Computed values

Within LDA, cubic GaCa₃ in Fm3̄m is found to have a unit cell volume of 453.2 Å³ and a number of formula units Z of 4.

Within r²SCAN, La4PtO7 in C2/m is found to have a unit cell volume (24 atoms) of 373.4 Å³.